First-principles data

Formula, Space group, Method, Remark, Total spin moment per formula unit [μB]
tetragonal FeO, P4/nmm, DFT (PBE), -, 0.00
monoclinic HfI₃, C2/m, HSE06 hybrid DFT, -, 0.00
monoclinic FeTaO₂Se₂, P2/m, HSE06 hybrid DFT, -, 0.01
cubic CaMn₃V₄O₁₂, Im3̄, r2SCAN meta-GGA, -, 19.0
CuAu-I-type MnPd, -, DFT-LDA, not the ground state, 4.34
ScZr3Fe8, R3m, r2SCAN meta-GGA, -, 14.02
Cr2Cl3I3, Amm2, rev-vdW-DF2, another spin order may be lower, 6.0
orthorhombic Rb₂MnTe₂, Ibam, r2SCAN meta-GGA, other calculations of this phase find no net moment, 5.0
tetragonal CaLaCu, I4mm, r2SCAN+rVV10, -, 0.5
monoclinic BiGaSe₃, P2₁/m, r2SCAN meta-GGA, -, 0.00
tetragonal AcTh₂P₂, I4/mmm, r2SCAN meta-GGA, -, 0.00
tetragonal KHf₁₀Ta₂₀Te₁₀, I4/m, r2SCAN meta-GGA, -, 0.00
CoPtNiAl3, Amm2, r2SCAN meta-GGA, another spin order may be lower, 1.48
L12 Fe3Ga, Pm-3m, DFT (PBE), -, 6.99
trigonal Fe₃CoNi₂, P3m1, WC, another spin order may be lower, 8.17
tetragonal Zr₂ReIn, P4/mmm, DFT (PBEsol), -, 0.00